Computed values

[r²SCAN] BaSrCuO3 (space group Imm2): volume = 15.8 Å³ per atom